r2SCAN run on MoPd5Pt2 in Pbam finished: small-sphere absorption in water over the 400–700 nm range = 8.9 μm²/μm³, small-sphere absorption in water over the 700–1350 nm range = 2.0 μm²/μm³